Computed values

compound	symmetry	case	functional	volume [Å³/atom]
PtRuV2	Pmmm, orthorhombic	superlattice with 2/2 periodicity	SevenNet-l3i5 (machine-learned potential)	14.0
C6H10S2	P2_1/c, monoclinic	-	PET-OMAD-S+D3(BJ) (machine-learned potential)	9.7